DFT results

Compound	Space group	Case	Theory	Electronic DOS in a window of about ±0.4 eV centered on the Fermi energy [states/eV per atom]
rock-salt ScN	Fm-3m	-	DFT-LDA	0.043
ZrTaCN	P4/mmm, tetragonal	substitutional O impurity at the N site, site fraction 1/8	DFT (PBEsol)	0.326